## Sc₃In₂GaN₆ (#156)
rev-vdW-DF2 results
remark: doubtful: it includes the strain energy of another functional's geometry
formation energy: -0.97 eV per atom

## WPt₆Ga (#123)
LDA results
formation energy: -0.35 eV per atom

## Ca₂Mg₃CdSb₄ (#8)
LDA results
formation energy: -0.70 eV per atom

## LiP5 (Pna21)
r2SCAN results
formation energy: -0.25 eV per atom

## Zr₂Au (#12)
r2SCAN results
formation energy: -0.45 eV per atom

## Ba₃MgTiWO₉ (#186)
r2SCAN results
formation energy: -3.13 eV per atom

## CuS (copper monosulfide) (#216)
r2SCAN results
formation energy: -0.30 eV per atom
experiment: CuS (covellite, P63/mmc): formation enthalpy = -53.1 kJ/mol (298.15 K)

## Ir₂CoAl₃ (#164)
LDA results
formation energy: -0.86 eV per atom

## Fe₃RhAs₈ (#10)
r2SCAN results
formation energy: -0.23 eV per atom

## Mg₂Pt₉Pd (#123)
HSE06 results
formation energy: -0.49 eV per atom

## SrAu₂GaSn (#44)
r2SCAN results
formation energy: -0.58 eV per atom

## Ca₂Pd₃ (#71)
r2SCAN+rVV10 results
formation energy: -0.66 eV per atom

## D03 Fe₃Ga
SevenNet-l3i5 (machine-learned potential) results
formation energy: -0.17 eV per atom

## MnRuGa₆ (#31)
r2SCAN results
formation energy: -0.22 eV per atom

## AlB₃Sb₃As (#6)
r2SCAN results
formation energy: 0.28 eV per atom

## CoAgSn₂ (#164)
vdW-DF results
formation energy: 0.17 eV per atom